Computed values

Q: What does r²SCAN give for BaSn2O3 (No. 34)?
A: The electrons per atom (filled shells, Ba 5p) is 5.9, the band centre from the valence band top (filled shells, Ba 5p) is -12.42 eV, the electrons per atom (filled shells, Sn 5s) is 1.4, the band centre from the valence band top (filled shells, Sn 5s) is -5.26 eV, the electrons per atom (filled shells, Sn 5p) is 1.4 and the band centre from the valence band top (filled shells, Sn 5p) is -3.30 eV.

Q: What does HSE give for Cd3PI2Br (No. 6)?
A: The calculated least direct gap is 2.19 eV, the calculated band gap with spin-orbit coupling is 2.12 eV and the calculated least direct gap with spin-orbit coupling is 2.12 eV.

Q: What does r²SCAN+rVV10 give for a-SiO2-Na2O-Al2O3 (22.7 mol% Na2O and 19.1 mol% Al2O3, balance SiO2) (remark: a learned potential made the glass)?
A: The density is 2.40 g/cm³.

Task: estimate the r²SCAN result for the (11-20) Ca4RuO6 surface (No. 167).
Answer: surface energy 0.99 J/m2

Task: estimate the r²SCAN+U+rVV10 result for RuVCl6 (P31m).
Answer: energy above hull 13 meV/atom and density 3.26 g/cm³

Task: estimate the HSE06 + SOC result for MgHgSi2As4 (I-4).
Answer: undoped conductivity over relaxation time (a, 900 K) 0.00072 ×10¹⁸ per Ω m s and undoped conductivity over relaxation time (c, 900 K) 0.00039 ×10¹⁸ per Ω m s

Q: What does r²SCAN shifted to the HSE06 gap give for Nd5As2O10Cl (No. 12) (remark: 4f levels left out)?
A: The onset of direct absorption at 1 per μm is 4.58 eV, the calculated onset above band gap is 0.11 eV, the onset of direct absorption at 10 per μm is 4.93 eV, the direct absorption at 589 nm is 0.00 per μm and the efficiency of an ideal solar cell 0.5 μm thick by direct absorption is 0.0 %.

Task: estimate the r²SCAN+D3(BJ) result for BiRhI6 (No. 5).
Answer: formation energy -0.67 eV/atom

Q: What does r²SCAN with HSE06 band edges give for a ZrTe3/Si (100) stack (remark: this method failed its lab check)?
A: The electron barrier is 0.26 eV and the hole barrier is 0.85 eV.

Q: What does HSE give for Sc4Se4TeS (C2/m) (remark: doubtful: it includes the strain energy of another functional's geometry)?
A: The energy of mixing from Sc2Se2Te and Sc2Se2S in the Immm structure is 27.98 meV/atom.

Q: What does HSE06 with r²SCAN's spin-orbit shift give for 1L-In2Se3-oct/1L-GeSe (remark: unreliable, as it has next to no gap)?
A: The calculated lower sheet's gap is 1.82 eV and the calculated upper sheet's gap is 1.50 eV.

Task: estimate the r²SCAN with HSE06 band edges result for Sn vacancy in Ag2ZnSnS4 (I-42m) (in the growth that favours it most) (remark: further charges may be stable).
Answer: formation energy with Fermi level at valence band top (charge +2) 1.31 eV, formation energy with Fermi level at valence band top (charge +1) 2.35 eV, formation energy with Fermi level at valence band top (charge 0) 2.62 eV, formation energy with Fermi level at valence band top (charge -1) 3.14 eV and formation energy with Fermi level at valence band top (charge -2) 4.23 eV